SevenNet-l3i5 (machine-learned potential) run on In2PAs in R3m finished: volume of the conventional unit cell (hexagonal axes) = 336.4 Å³, number of formula units Z = 3
HSE06 run on Ti2Zn2NiCuAl2 in P-4m2 finished: volume of the conventional unit cell (8 atoms) = 111.1 Å³, volume per atom = 13.89 Å³
PET-OMat-S (machine-learned potential) run on rock-salt SrO in Fm-3m finished: volume of the conventional unit cell = 140.9 Å³, number of atoms in the cell = 8
LDA run on zincblende CdS in F-43m finished: volume of the conventional unit cell = 189.9 Å³, number of formula units Z = 4
r²SCAN run on Ba2ScInO5 in Pmc21 finished: volume of the conventional unit cell (18 atoms) = 287.8 Å³, volume per atom = 15.99 Å³
PBEsol run on NbAs in I41md finished: volume of the conventional unit cell = 137.5 Å³, number of atoms in the cell = 8
PET-MAD-S 1.6 (machine-learned potential) run on SnGeSi3 in R3m finished: volume of the conventional unit cell (hexagonal axes) = 702.1 Å³, number of formula units Z = 6, volume per atom = 23.40 Å³
r²SCAN+U run on SrZnNi2F8 in Cmmm finished: volume of the conventional unit cell (Z = 2) = 313.4 Å³
r²SCAN run on RhCuAuZn in Pmmm finished: volume of the conventional unit cell (4 atoms) = 55.80 Å³
PET-OMAD-S (machine-learned potential) run on LiAuS in Cmcm finished: volume of the conventional unit cell (Z = 4) = 262.7 Å³, volume per atom = 21.89 Å³
LDA run on Mg2SiO4 in Cmc21 finished: volume of the conventional unit cell (28 atoms) = 238.0 Å³
PBE run on Zr2FeCoSb2 in P-4m2 finished: volume of the conventional unit cell (6 atoms) = 115.2 Å³
r²SCAN+rVV10 run on CoMn in R-3m finished: volume of the conventional unit cell (hexagonal axes) = 121.0 Å³, number of atoms in the cell = 12
PBE run on HfTiGe2Si2 in C2 finished: volume of the conventional unit cell (12 atoms) = 194.0 Å³
MACE-MPA-0 (machine-learned potential) run on ordered Ta0.375Nb0.625 in R32 finished: volume of the conventional unit cell (hexagonal axes, 24 atoms) = 449.6 Å³
PBEsol run on ScGaBN3 in Cm finished: volume of the conventional unit cell (12 atoms) = 121.5 Å³
r²SCAN run on Mg3MoO6 in R3 finished: volume of the conventional unit cell (hexagonal axes, 30 atoms) = 314.1 Å³
r²SCAN+U run on Cs2FeO(AsO4) in Ama2 finished: volume of the conventional unit cell = 748.1 Å³, number of atoms in the cell = 36
GFN1-xTB (tight binding) run on Sn5Ge4Si in Imm2 finished: volume of the conventional unit cell = 562.0 Å³, number of atoms in the cell = 20, volume per atom = 28.10 Å³
PW91 run on W2MoIrO8 in Cmm2 finished: volume of the conventional unit cell (24 atoms) = 271.1 Å³
r²SCAN run on La2Ir3Pb5 in Ibam finished: volume of the conventional unit cell (40 atoms) = 988.8 Å³, volume per atom = 24.72 Å³
PET-MAD-S 1.6 (machine-learned potential) run on Ag5H4F in R-3m finished: volume of the conventional unit cell (hexagonal axes, Z = 3) = 324.6 Å³, volume per atom = 10.82 Å³
r²SCAN run on ScRu2Al in P4/mmm finished: volume of the conventional unit cell = 58.96 Å³, number of formula units Z = 1
HSE06+D3 run on ordered W0.5Mo0.5Te2 in P-6m2 finished: volume of the conventional unit cell (6 atoms) = 138.7 Å³, volume per atom = 23.12 Å³
PBE run on GeSi5 in P3m1 finished: volume of the conventional unit cell = 125.5 Å³, number of atoms in the cell = 6, volume per atom = 20.92 Å³
r²SCAN run on Sn2GeSe3 in Cm finished: volume of the conventional unit cell (Z = 2) = 320.2 Å³
r²SCAN+U run on Fe3V3O10 in P-1 finished: volume of the conventional unit cell (16 atoms) = 165.0 Å³
PBEsol run on Na4BaS2Cl2 in P4/mmm finished: volume of the conventional unit cell = 265.7 Å³, number of formula units Z = 1, volume per atom = 29.53 Å³
optB88-vdW run on BaPt2In in R-3m finished: volume of the conventional unit cell (hexagonal axes) = 310.2 Å³, number of atoms in the cell = 12
PET-OMat-S (machine-learned potential) run on Sn in Fm-3m finished: volume of the conventional unit cell (4 atoms) = 112.0 Å³
PBE run on Li7Pt2Ga in Imma finished: volume of the conventional unit cell (Z = 4) = 606.0 Å³, volume per atom = 15.15 Å³
rev-vdW-DF2 run on Na4TlI5 in Immm finished: volume of the conventional unit cell (Z = 2) = 708.9 Å³, volume per atom = 35.45 Å³